{"compound": "CrO5Sr3", "space_group": "I4/mcm", "method": "r2SCAN+U", "magnetization M [Bohr magnetons per atom]": 0.00}
{"compound": "CuH4K2Li", "space_group": "Fddd", "method": "r2SCAN", "hole eff. mass (a direction) [m_0]": 1.6, "effective mass of holes in the c direction [m_0]": 3.2, "hole effective mass along b [m_0]": 10}
{"compound": "BCr5", "space_group": "Cmcm", "system": "compare: mixture", "method": "BEEF-vdW against the same mixture relaxed again", "reaction energy for formation from competing phases with the BEEF-vdW functional [meV atom⁻¹]": 26}
{"compound": "O3PdSr2", "space_group": "Immm", "system": "(101) surface, terminated by Sr over O, from the bulk band edges", "method": "r2SCAN", "conduction band minimum below the vacuum level [eV]": 1.72}
{"compound": "Al3Ga2N5", "space_group": "R3m", "method": "PET-OMAD-S (machine-learned potential)", "lowest Γ-point phonon frequency excluding acoustic modes (imaginary reported as negative) [1/cm]": 93.85, "average κL at room temperature [W/(m·K)]": 118.5, "phonon thermal conductivity perpendicular to the c-axis at room temperature [W/(m·K)]": 143.6, "direction-averaged lattice contribution to the thermal conductivity at room temperature with every element isotopically pure [W/(m·K)]": 126.0}
{"compound": "Mg5Pd", "space_group": "P-62m", "method": "PBEsol", "computed band gap [eV]": 0.00}
{"compound": "BaIn2Te4", "space_group": "Cccm", "method": "r2SCAN+rVV10", "computed band gap [eV]": 1.23}
{"compound": "As2SSe2", "space_group": "P-1", "system": "neutral Li interstitial defect (Li(i)), 50-atom host supercell, chemical potentials taken from the elemental phases", "method": "rVV10", "defect formation energy [eV]": -1.39}
{"compound": "amorphous Al53Si28Li11Sr8 oxide", "method": "r2SCAN+rVV10", "remark": "a learned potential made the glass", "optical relative permittivity ε_opt": 2.55, "static dielectric constant (electronic + ionic)": 7.54}
{"compound": "Ni2RhSc3", "space_group": "P4/mmm", "method": "r2SCAN", "product of resistivity and electron mean free path along the least favourable axis [×10⁻¹⁶ Ω m²]": 11.9}
{"compound": "AuGa2", "space_group": "Fm-3m", "method": "AM05", "C33 [GPa]": 104, "C44 [GPa]": 26.5, "C66 [GPa]": 26.5}
{"compound": "V5Si3/InP(110)", "method": "r2SCAN with HSE06 band edges", "remark": "this method failed its lab check", "n-type Schottky barrier height [eV]": 0.29, "p-type Schottky barrier height [eV]": 1.05}
{"compound": "Al2SrZn3", "space_group": "P6/mmm", "method": "r2SCAN", "average volume per atom [Å^3/atom]": 19.0}
{"compound": "Cu2Se5Te2", "space_group": "C2/m", "system": "holes", "method": "r2SCAN with spin–orbit coupling", "remark": "The undoped crystal's own electrons and holes change the coefficient by 10 μV/K or more up to 10²¹ per cm³ at 300 K, up to 10²¹ at 600 K and up to 10²¹ at 900 K, and the second set's often at heavier doping and lower temperature too. Those values hang on the overlap, and on giving electrons and holes the same relaxation time. r2SCAN can close a real gap", "thermopower at room temperature for a doping level of 1e+18 cm⁻³ [μV K⁻¹]": 19, "thermopower at room temperature for a doping level of 1e+19 cm⁻³ [μV K⁻¹]": 20, "thermopower at room temperature for a doping level of 1e+20 cm⁻³ [μV K⁻¹]": 33, "thermopower at room temperature for a doping level of 1e+21 cm⁻³ [μV K⁻¹]": 35}
{"compound": "B6Fe21Mn2", "space_group": "Fm-3m", "method": "r2SCAN", "d ln M/d ln V": 1.01}
{"compound": "K2O19Si8Zn2", "space_group": "C2", "system": "300 K", "method": "r2SCAN", "b-axis lattice thermal conductivity of a single 100 nm grain [W/(m·K)]": 1.4, "lattice thermal conductivity along the c axis within a single 100 nm grain [W/(m·K)]": 1.3}
{"compound": "AgPt3Y4", "space_group": "R-3m", "method": "r2SCAN", "Fermi-level DOS projected onto Y 4d orbitals (per eV per Y atom)": 0.62, "Fermi-level DOS projected onto Pt 5d orbitals (per eV per Pt atom)": 0.23, "Fermi-level DOS projected onto Ag 4d orbitals (per eV per Ag atom)": 0.053}
{"compound": "Ca3Ag2Ga", "space_group": "P4/mmm", "system": "-2% biaxial strain in the (100) plane", "method": "r2SCAN", "unit-cell edge length c [Å]": 11.14, "density [g/cc]": 4.640, "⟨dNN⟩ [Å]": 3.153, "smallest first-neighbour distance of silver [Å]": 3.158, "longest Ag bond length in the first coordination shell [Å]": 3.170, "ε⊥ (normal to the (100) plane) [%]": 1.751}
{"compound": "Li2Np3PuS6", "space_group": "C2/m", "method": "r2SCAN", "Fermi-level density of states g(EF) in the presence of SOC [per eV per atom]": 0.26}
{"compound": "AgScZr2", "space_group": "P4mm", "method": "r2SCAN", "incompressibility [GPa]": 87}
{"compound": "V3RhIr2", "space_group": "P4/mmm", "method": "r2SCAN", "450 nm reflectance [%]": 64, "550 nm reflectance [%]": 64, "633 nm reflectance [%]": 61, "650 nm reflectance [%]": 61}
{"compound": "BaI4", "space_group": "P-1", "system": "(100) surface, 17.2 Å thick film", "method": "PBEsol", "conduction band minimum below the vacuum level [eV]": 4.32}
{"compound": "CuMgVO4", "space_group": "Cmcm", "system": "Mg on Cu's site", "method": "r2SCAN with HSE06 band edges", "remark": "further charges may be stable", "number of singly occupied orbitals in the +1 charge state": 0.00, "number of singly occupied orbitals in the 0 charge state": 1}
{"compound": "AgCu2Y2", "space_group": "P4/mbm", "system": "neutral Cu-site vacancy (V(Cu)), μ_Cu at the Cu-rich limit", "method": "r2SCAN+rVV10", "defect formation energy [eV]": 0.54}
{"compound": "AlB2-type chromium diboride", "method": "r2SCAN", "vibrational free energy F_vib at T = 50 K [meV atom⁻¹]": 96, "vibrational free energy F_vib at T = 100 K [meV atom⁻¹]": 96, "vibrational free energy F_vib at T = 200 K [meV atom⁻¹]": 92, "vibrational free energy F_vib at T = 298 K [meV atom⁻¹]": 83, "vibrational free energy F_vib at T = 600 K [meV atom⁻¹]": 24, "vibrational free energy F_vib at T = 1000 K [meV atom⁻¹]": -105}
{"compound": "CoW", "space_group": "Pm-3m", "method": "r2SCAN", "remark": "not the ground state", "computed band gap [eV]": 0.00}
{"compound": "Si5O(PO4)6 (silicon oxide phosphate)", "space_group": "R-3", "method": "r2SCAN", "shear modulus G [GPa]": 71.3, "Young's modulus [GPa]": 169, "ν": 0.18, "density [g/cc]": 2.79, "inverse volume compressibility [GPa]": 85.5, "elastic anisotropy index Aᵁ": 0.24}
{"compound": "Cl12CuFr4Sb2", "space_group": "C2/m", "method": "r2SCAN+rVV10", "magnetization M [Bohr magnetons per atom]": 0.01}
{"compound": "CuSnZr", "space_group": "P-6m2", "method": "r2SCAN", "remark": "doubtful", "ρph(300 K) in the ab plane [μΩ-cm]": 151.7, "e-ph resistivity at room temperature (I ∥ c) [μΩ-cm]": 105.7, "dimensionless electron–phonon coupling λel-ph": 0.497, "mean free path le of conduction electrons at room temperature [nm]": 4.773}
{"compound": "AsTe2", "space_group": "P21", "method": "r2SCAN+rVV10 shifted to the HSE06 gap", "computed absorption onset relative to the band gap [eV]": 0.11, "direct absorption edge (α = 10 μm⁻¹) [eV]": 1.53, "direct optical absorption coefficient α at λ = 589 nm [per μm]": 37, "ideal solar cell efficiency for a 0.5 μm thick absorber with direct absorption only [%]": 10.4}
{"compound": "Fe4Hf5Zn", "space_group": "P4/mmm", "method": "r2SCAN", "magnetization M [Bohr magnetons per atom]": 0.00}
{"compound": "AgCu2Se3", "space_group": "Cc", "method": "r2SCAN", "product of resistivity and electron mean free path along the least favourable axis [×10⁻¹⁶ Ω m²]": 16.0}